Calculated properties

Ag4Ba2InSi3 (#115) / MS-B86bl / volume of the conventional unit cell: 229.8 Å³ / number of formula units Z: 1 / volume per atom: 22.98 Å³
V2Ag2C (R-3m) / PET-OMat-S (machine-learned potential) / volume of the conventional unit cell (hexagonal axes): 207.3 Å³ / number of atoms in the cell: 15
InO7ScSi2 (#74) / rSCAN / volume of the conventional unit cell: 410.3 Å³ / number of formula units Z: 4
ferroelectric LiNbO3 (R3c) / MACE-MPA-0 (machine-learned potential) / volume of the conventional unit cell (hexagonal axes, Z = 6): 335.5 Å³ / volume per atom: 11.18 Å³
C2Li3MnO8 (#2) / r2SCAN+U / volume of the conventional unit cell (14 atoms): 137.5 Å³ / volume per atom: 9.820 Å³
GeH (germanium monohydride) (#194) / HSE06+D3 / volume of the conventional unit cell (Z = 4): 162.2 Å³
6H-silicon carbide (#186) / r2SCAN+D4 / volume of the conventional unit cell: 123.1 Å³ / number of formula units Z: 6
Cu3Ga2Al (P4/mmm) / SCAN / volume of the conventional unit cell: 78.55 Å³ / number of formula units Z: 1